Simulation summary

LAK run on CrGe4 (No. 229) (remark: other calculations of this phase find no net moment) finished: total magnetic moment per formula unit = 2.42 μB